compound	space group	system	functional	net magnetic moment [μB/atom]
monoclinic K2Tl2MnO6	C2/m, #12	-	r2SCAN meta-GGA	0.0
orthorhombic Mn4Nb8O7	Cmmm, #65	-	r2SCAN meta-GGA	0.0
Ca2MnN2	C2/m	-	r2SCAN meta-GGA	0.0
LaCo3Pd2	Cmmm	-1% uniaxial strain along [010]	r2SCAN+rVV10	0.8
orthorhombic Hf3PdN	Cmcm, #63	-	r2SCAN meta-GGA	0.0
InWO4	P21/c	-	r2SCAN+U	0.0
cubic Cs2BaFe12O20	Fm-3, #202	-	r2SCAN+U	0.0
orthorhombic K2UCl5	Pnma, #62	-	r2SCAN+U	0.4
rhombohedral FeCo4Ga3	R-3m, #166	-1% equibiaxial strain in (0001)	r2SCAN meta-GGA	0.8
Ba2NpO4	I4/mmm	-	r2SCAN meta-GGA	0.4
RbPtUS3	Cmcm	-	r2SCAN meta-GGA	0.2
triclinic Cu2Ge2O5	P-1, #2	-	r2SCAN meta-GGA	0.0